Computed values

[r2SCAN meta-GGA] As-doped MoSi2(110)/Si(111) interface (As on Si site), sheet concentration of 1.95×10¹⁴ atoms/cm² (remark: the contact is strongly strained; an idealized interface; this method failed its lab check): energy relative to the main interface site (in place of Si, in the interior of Si) = 0.57 eV, energy relative to the main interface site (in place of Si, in the sixth atomic layer of Si) = 0.55 eV, energy relative to the main interface site (in place of Si, in the third atomic layer of Si) = 0.47 eV, energy relative to the main interface site (in place of Si, in the first atomic layer of Si) = 0.14 eV, energy relative to the main interface site (in place of Si, in the first atomic layer of MoSi2) = 0.00 eV, energy relative to the main interface site (in place of Si, in the interior of MoSi2) = 1.21 eV
[r2SCAN meta-GGA] GaMn4GeC2 in P-6m2, #187: absorption of a small sphere in water (400 to 700 nm) = 12 μm²/μm³, absorption of a small sphere in water (700 to 1350 nm) = 4.1 μm²/μm³
[r2SCAN meta-GGA] MgTa5Ir6 in Immm: states at the Fermi level per eV per atom of its element (Ta 5d) = 0.39, states at the Fermi level per eV per atom of its element (Ir 5d) = 0.20
[r2SCAN meta-GGA] AuHf3C2 in P6_3/mmc, #194: nearest neighbours (Hf–C) = 2.25 Å, nearest neighbours (Hf–Au) = 2.93 Å
[r²SCAN+rVV10] P-3m1 HfS2(0001) on R-3c TeO3(0001): work of separation = 1.14 J/m², shortest distance across = 1.51 Å, interface dipole = -0.33 eV
[GGA-PBEsol] Ti9Bi4O18 in P-1, #2: density = 5.22 g/cm³, energy above competing phases = 84 meV/atom, states at Fermi level = 0.20 per eV per atom
[r2SCAN meta-GGA] SrZn12 in I4/mmm: volume = 15.9 Å³ per atom
[r2SCAN meta-GGA] AgS2O6F2 in P21/c: shear modulus = 6.1 GPa, Young's modulus = 16.4 GPa, Poisson ratio = 0.35, density = 3.09 g/cm³, hydrostatic bulk modulus = 17.5 GPa, universal anisotropy index = 1.1
[GGA-PBEsol] Pt5O8 in F-43m, #216: formation energy = -0.22 eV per atom
[r2SCAN meta-GGA] Fe2AsN in P4/mmm, #123: volume = 13.0 Å³ per atom
[r²SCAN+rVV10] InCu2Bi2O4Se2 in I4/mmm, #139: quadrupole coupling size (Cu) = 10.0 MHz, highest NQR line (Cu) = 5.02 MHz, field gradient Vzz (In) = -0.52 ×10²¹ V/m², field gradient's asymmetry (In) = 0.00, quadrupole coupling size (In) = 9.73 MHz, highest NQR line (In) = 1.62 MHz
[r2SCAN meta-GGA] Re2VTi in Fm-3m, #225: calculated band gap = 0.00 eV
[the study of a defect in HSE06 (with r²SCAN's lattice and size correction)] CaTiGeO5 in C2/c, F on O's site: defect's donor level by HSE06, below the conduction-band bottom = 0.31 eV, defect's deepest level by HSE06, from the nearer band edge = 0.31 eV
[r2SCAN meta-GGA] Pu2Ni2Sn in P4/mbm, interstitial H: binding energy of one added H atom = 0.39 eV, volume that one added H atom takes up = 3.4 Å³, change of the cell's net moment with one H atom added = 0.08 μB
[r2SCAN meta-GGA] Zn3Cd3SeTe5 in P2/m, #10, under 1.5 GPa pressure: volume = 24.6 Å³ per atom
[DFT-LDA] SnTi2Hf in Pmmm, #47: volume = 18.1 Å³ per atom
[r2SCAN meta-GGA] Ni4MgCa2Ge3 in P-4m2, #115: colour CIELAB (L*) = 81, colour CIELAB (a*) = 2, colour CIELAB (b*) = 11, colour CIELAB (C*) = 11
[r²SCAN+U] CoTm2BaO5 in Pnma, #62: field gradient Vzz (Ba) = 10.3 ×10²¹ V/m², field gradient's asymmetry (Ba) = 0.18, quadrupole coupling size (Ba) = 58.8 MHz, highest NQR line (Ba) = 29.5 MHz, field gradient Vzz (Co) = 10.1 ×10²¹ V/m², field gradient's asymmetry (Co) = 0.51
[r²SCAN+D3(BJ)] BaTiF6 in Cmme (remark: doubtful): hole mass (harmonic mean over directions) = 2.260 m_e
[r²SCAN+U] Mg2VO5B in Pbam, #55: mean Bader basin volume (Mg) = 4.5 Å³, mean Bader basin volume (V) = 8.0 Å³, mean Bader basin volume (B) = 1.5 Å³, mean Bader basin volume (O) = 13.4 Å³
[SOGGA] Hg4S3Te in Pmn2_1, #31: volume = 27.2 Å³ per atom
[GGA-PBEsol] MgAu2SiS4 in Pmn2_1, #31: lowest optical phonon at the zone centre (negative if imaginary) = 20.41 cm⁻¹, mean electronic relative permittivity = 7.505, long-wavelength refractive index (mean over directions) = 2.740
[GGA-PBEsol] GaNi4Pt4 in I4/mmm, #139: formation energy = -0.24 eV per atom
[GGA-PBEsol] Al2Ag2SeS3 in C2/m, #12: density = 3.218 g/cm³, mean distance to the nearest neighbour = 2.302 Å, lattice constant a = 12.03 Å, lattice constant b = 5.971 Å, lattice constant c = 13.98 Å, β of the conventional cell = 113.9 °
[r2SCAN meta-GGA] Pt4EuB in P6/mmm, #191: density = 15.8 g/cm³
[r2SCAN meta-GGA] ZrCuRbS3 in Cmcm, #63: field gradient Vzz (Rb) = 3.94 ×10²¹ V/m², field gradient's asymmetry (Rb) = 0.71, quadrupole coupling size (Rb) = 12.7 MHz, highest NQR line (Rb) = 6.87 MHz, field gradient Vzz (Cu) = 0.78 ×10²¹ V/m², field gradient's asymmetry (Cu) = 0.43
[HSE06 hybrid DFT] Sn3Ge12Si in R3m, #160, biaxial ε∥ = -1.6%, (0001) plane: mean in-plane stress, positive in tension = -2.743 GPa
[MACE-MPA-0+D3(BJ) (machine-learned potential)] HfBa2O4 in I4/mmm, #139, under 15 GPa pressure: elastic constant C44 = 34.99 GPa, Poisson's ratio (Hill average) = 0.338, longitudinal speed of sound in a polycrystal = 5.811 km/s, transverse speed of sound in a polycrystal = 2.874 km/s, elastic Debye temperature = 387.4 K
[r²SCAN+rVV10] C24H14O in P21: energy above hull = 167 meV/atom, cohesive energy = 5.67 eV/atom, density = 1.49 g/cm³
[HSE06 hybrid DFT] 2H-tungsten diselenide, H_Se defect: zero phonon line (hole capture at charge -1) = 1.08 eV, relaxation energy (hole capture at charge -1) = 0.25 eV, mean phonon energy (hole capture at charge -1) = 57 meV, classical barrier to nonradiative capture (hole capture at charge -1) = 0.68 eV, emission peak if radiative (hole capture at charge -1) = 0.83 eV, emission width at 300 K (hole capture at charge -1) = 0.32 eV
[r²SCANh] V3BiPb3O12 in Cc, #9: volume = 16.4 Å³ per atom
[r2SCAN meta-GGA] SrRh2Sb2 in P4/nmm: formation energy = -0.78 eV per atom